At the r²SCAN shifted to the HSE06 gap level, LaTiO3Br in C2/m shows a refractive index for 589 nm light polarised parallel to the b-axis of 2.08, a refractive index (589 nm, 42° from c) of 2.09 and a n (λ = 589 nm, E at 27° to a) of 2.16.
According to MACE-MPA-0 (machine-learned potential), La3NiIn3Ge2 in P-62m has a formation enthalpy of -0.65 eV per atom.
According to r2SCAN, Nb2Rh9Pd in P4/mmm has an absolute value of eQV_zz/h at the palladium nucleus of 27.0 MHz and a highest-frequency Pd NQR line of 8.11 MHz.
According to r2SCAN, glassy Si37.2Al2.8O22.8N37.2 (remark: a learned potential made the glass) has a static dielectric constant ε0 of 7.448.
At the r2SCAN level, B20 chromium monogermanide in P213 (at 6 GPa) (remark: doubtful) shows a cell volume per atom of 13.3 Å^3/atom.
At the HSE06 level, LiCd2GaTe4 in I-42m shows a computed Eg^dir of 2.075 eV.
According to r²SCAN+U, Zn2MnSbO6 in P1 has a Sb 5p orbital occupancy per atom of 1.1, a barycentre of the filled part of the Sb 5p band referenced to the valence band edge Ev of -5.39 eV, an O 2p orbital occupancy per atom of 5.2 and a barycentre of the filled part of the O 2p band referenced to the valence band edge Ev of -3.17 eV.
According to HSE06, InBiSe2 in R3m (R3m order with 55% unlike pairs) (remark: doubtful: it includes the strain energy of another functional's geometry) has a total energy minus that of the R3m configuration in which 40% of pairs are unlike of 29.87 meV per atom.